DFT results

crystal  symmetry  method  remark  result
MgSn₈Sr₂  P4/mmm  DFT (r2SCAN)  -  volume of the conventional unit cell 311.2 Å³; number of formula units Z 1
Cd₃Ta  Pm3̄m  PET-OMat-S (machine-learned potential)  -  volume of the unit cell 79.66 Å³; number of formula units Z 1
Ag₃Nb  P4/nmm  DFT (r2SCAN)  doubtful: two programs disagree under PBEsol  volume of the unit cell 142.0 Å³; number of formula units Z 2; volume per atom 17.75 Å³
Cr₄MnS₈  F4̄3m  DFT (r2SCAN)  -  unit-cell volume 966.2 Å³; number of atoms in the cell 52